Simulation summary

According to HSE06, OsAsP (Pmn2₁) has a calculated energy gap of 1.37 eV.